Simulation summary

AuRuBa2N (P4/mmm) was studied in r2SCAN+rVV10, where its bare Drude plasma energy equals 4.22 eV, its lowest of the three principal unscreened plasma energies equals 2.64 eV, its lowest bulk plasmon energy equals 2.66 eV, its interband absorption edge equals 0.68 eV, its above-plasmon transparency window width equals 0.00 eV and its Q_LSP (−ε′/ε″) at 633 nm equals 0.29.

Within PET-OMAD-S (machine-learned potential), Ti2NbAl3 (P-3m1) is found to have a min. optical phonon freq. at Γ (imag. as negative) of 118.6 cm-1.

anti-Ruddlesden-Popper Sr4P2O (I4/mmm) was studied in r2SCAN+rVV10, where its ΔE(VB1–VB2) equals 0.00 eV.

Sr6N2Te3 (I4/mmm) (evaluated at temperature T = 600 K) was studied in r2SCAN+rVV10, where its median mean free path of heat carriers equals 3.9 nm, its v_median of heat-carrying phonons equals 1.9 km s⁻¹ and its median heat-carrier lifetime equals 2.6 ps.

Mo on the Al site (MoAl) in Mo3Al2O12 (Pbcn) was studied in r2SCAN with HSE06 band edges, where its FWHM at 300 K of the luminescence from hole capture by a centre of charge 0 equals 0.56 eV.

Ti3InSe6 (P-3m1) was studied in r2SCAN+rVV10, where its ρλ along the worst axis equals 367 ×10⁻¹⁶ Ω m².

LaSb5O12 (R-3m) was studied in GW (G₀W₀@r2SCAN), where its theoretical smallest direct band-gap energy Eg,dir equals 5.73 eV, its quasiparticle weight at the valence band maximum equals 0.78, its quasiparticle weight at the conduction band minimum equals 0.82, its theoretical energy gap including spin-orbit interaction equals 5.49 eV and its theoretical min. direct gap (incl. SOC) equals 5.72 eV.

Within MACE-MPA-0 (machine-learned potential), NbZr5C2N4 (Amm2) is found to have a min. optical phonon freq. at Γ (imag. as negative) of 125.5 cm-1.

AuZn5 (P21/m) was studied in r2SCAN meta-GGA, where its lattice constant a equals 3.923 Å, its unit cell dimension b equals 8.008 Å, its c equals 5.742 Å, its theoretical density equals 9.702 g/cm3, its nearest-neighbor distance averaged over all atoms equals 2.634 Å and its conventional unit cell angle β equals 96.16 deg.

Within r2SCAN meta-GGA, AgLi2SbS4 (I-4) is found to have an average on-site IFC (Li) of 42 N/m, an average on-site IFC (Ag) of 47 N/m, an average on-site IFC (Sb) of 288 N/m and an average on-site IFC (S) of 118 N/m.

Within r2SCAN+rVV10, CaSeO4·2H2O (C2/c) is found to have an average QTAIM atomic volume of Ca of 11.6 Å³, an average QTAIM atomic volume of H of 1.8 Å³, an average QTAIM atomic volume of Se of 8.1 Å³ and an average QTAIM atomic volume of O of 16.9 Å³.

Within r2SCAN + SOC, n-type conduction in CsLiSO3·2H2O (Cm) is found to have a maximum S²σ/τ at 300 K of 11 ×10¹⁰ W/(m K² s), a maximum S²σ/τ at 600 K of 27 ×10¹⁰ W/(m K² s) and a maximum S²σ/τ at 900 K of 37 ×10¹⁰ W/(m K² s).

Within r2SCAN meta-GGA, Cu5NiMn2 (P4/mmm) (remark: not an altermagnet) is found to have a degree of spin polarisation of a current flowing in the best direction of 0.00 %, a max. AM spin splitting of 0.00 eV and a mean altermagnetic spin-splitting energy ⟨ΔE⟩ of 0.000 eV.

Within r2SCAN meta-GGA, IrLaSb (P-62m) is found to have a Re(ε) at 633 nm of 11 and an optical dielectric constant (imaginary part, 633 nm) of 14.

CuSr2O2I2 (I4/mmm) was studied in r2SCAN+rVV10, where its √⟨u²⟩ per Cartesian component for Sr at 0 K equals 0.041 Å, its √⟨u²⟩ per Cartesian component for Cu at 0 K equals 0.041 Å, its √⟨u²⟩ per Cartesian component for O at 0 K equals 0.060 Å and its √⟨u²⟩ per Cartesian component for I at 0 K equals 0.042 Å.

Within HSE06 hybrid DFT, NdCsO2 (P63/mmc) (remark: 4f levels left out) is found to have a theoretical smallest direct band-gap energy Eg,dir of 4.31 eV and a theoretical energy gap including spin-orbit interaction of 4.20 eV.

Within r2SCAN meta-GGA, TaCaO2N (Pmc21) is found to have a bulk modulus B0 of 169 GPa.

AuAg2PS4 (Fmm2) was studied in r2SCAN meta-GGA, where its ΔE(VB1–VB2) equals 0.19 eV.

Ga5BN6 (P3m1) was studied in r2SCAN meta-GGA, where its direction-averaged hole mass mh (harmonic mean) equals 0.519 m0.

Within r2SCAN meta-GGA, Mn5V4Hf (P4/mmm) is found to have a theoretical density of 7.65 g/cm3.

Within r2SCAN meta-GGA, CuLa3O6 (Cmc21) is found to have an electron m* (∥ a) of 6.6 m0 and an effective electron mass in the c direction of 8.6 m0.

LiNiMg2 (Fm-3m) was studied in r2SCAN meta-GGA, where its bulk modulus B0 equals 57 GPa.

C6H3Cl2OTl (C2) was studied in r2SCAN+rVV10, where its volume equals 15 Å^3/atom.

LiEu(SO4)2 (P-4n2) was studied in r2SCAN meta-GGA, where its E_hull equals 128 meV/atom, its cohesive energy per atom equals 4.66 eV atom⁻¹ and its theoretical density equals 3.29 g/cm3.